Compound  Space group  Method  Remark  Result
KCu$_2$TeCl$_8$  P-1, No. 2  r²SCAN+U+rVV10  -  energy above the ground-state hull 50 meV/atom; crystal density 3.05 g/cc; formation energy E$_f$ calculated with spin–orbit coupling (SOC) -0.942 eV/atom
Rb3MgCd2Br9  P-3m1  r²SCAN+rVV10  -  energy above the ground-state hull 43 meV/atom; cohesion energy 2.90 eV/atom; crystal density 4.29 g/cc
CsNiAsO$_4$  R-3, No. 148  r²SCAN+U  -  energy above the ground-state hull 0.0 meV/atom; crystal density 4.75 g/cc
Pb2NpO5  Immm  r²SCAN+U  -  energy above the ground-state hull 6 meV/atom; crystal density 9.26 g/cc
SmCa₃Sb₃  Cc  r²SCAN+rVV10  4f levels left out  energy above the ground-state hull 0.0 meV/atom; crystal density 5.05 g/cc; formation energy E$_f$ calculated with spin–orbit coupling (SOC) -1.300 eV/atom
NpCuCl₆  C2/m  r²SCAN+rVV10  -  energy above the ground-state hull 31 meV/atom; cohesion energy 3.75 eV/atom; crystal density 4.16 g/cc; formation energy E$_f$ calculated with spin–orbit coupling (SOC) -1.634 eV/atom
Ba2CdBi2  Cmc21  r²SCAN+rVV10  -  energy above the ground-state hull 0.0 meV/atom; cohesion energy 3.13 eV/atom; crystal density 6.80 g/cc; formation energy E$_f$ calculated with spin–orbit coupling (SOC) -0.943 eV/atom
Ce$_4$PuS$_{10}$  I4/m, No. 87  r2SCAN  -  energy above the ground-state hull 43 meV/atom; cohesion energy 5.23 eV/atom; crystal density 5.34 g/cc; formation energy E$_f$ calculated with spin–orbit coupling (SOC) -1.987 eV/atom